Simulation summary

YScCu2As4 [P4mm], (102) surface, ending in Cu over YAs and, on the other side, ending in As over ScCu | r2SCAN | averaged surface energy E_surf 0.90 J/m² | isotropic part of the mean tensile surface stress 0.7 N/m
monoclinic barium azide (Ba(N₃)₂) [P2₁/m, monoclinic], holes in the valence band | HSE06+SOC | thermoelectric power (TEP) at 900 K with doping of 1e+18 per cubic centimetre 841 uV/K | thermoelectric power (TEP) at 900 K with doping of 1e+19 per cubic centimetre 643 uV/K | thermoelectric power (TEP) at 900 K with doping of 1e+20 per cubic centimetre 445 uV/K | thermoelectric power (TEP) at 900 K with doping of 1e+21 per cubic centimetre 251 uV/K
zinc-blende ZnSe, W(Zn) | r²SCAN with HSE06 band edges | (2+/+) level relative to the valence band maximum 1.25 eV | (2+/+) level's depth below the conduction band minimum 1.16 eV | (+/0) level relative to the valence band maximum 1.97 eV | (+/0) level's depth below the conduction band minimum 0.44 eV
hexagonal W₃MoTe₆Se₂ [P-6m2, hexagonal], 300 K | r²SCAN+rVV10 | lattice thermal conductivity κL of an individual 100 nm crystallite along the a axis 14 W m⁻¹ K⁻¹ | lattice thermal conductivity κL of an individual 100 nm crystallite along the b axis 14 W m⁻¹ K⁻¹ | phonon thermal conductivity in the c direction inside one 100 nm grain 0.29 W m⁻¹ K⁻¹
tetragonal ScPdSn₂ [P4/mmm, tetragonal] | r2SCAN | ħω_p (intraband, unscreened) 5.71 eV | minimum Drude plasma frequency over polarization directions 5.62 eV | energy of the lowest plasmon mode 14.09 eV | localised surface plasmon Q factor (−ε1/ε2) for 633 nm light 0.17 | solar absorptance αs (opaque) 37 % | visible light transmittance of a 10 nm film 21 %
trigonal LiGaHfBr₆ [P-31c, trigonal] | HSE06 | calculated minimum vertical gap between the valence and conduction bands 3.09 eV | calculated SOC-corrected band gap 2.75 eV | calculated smallest same-k valence-to-conduction gap with SOC 3.03 eV
TiVO4 [Cm] | r²SCAN+U | upper-bound estimate of the polarization reversal barrier Eb 660 meV/atom
Ba2LaTaO6 [R-3] | r2SCAN | modulus of the lanthanum nuclear quadrupole coupling e²Qq/h 34.2 MHz | highest zero-field quadrupole resonance frequency of the La nuclei 7.34 MHz | Vzz(Ta) 1.43 ×10²¹ V/m² | ηQ(Ta) 0.00 | modulus of the tantalum nuclear quadrupole coupling e²Qq/h 109 MHz | highest zero-field quadrupole resonance frequency of the Ta nuclei 23.4 MHz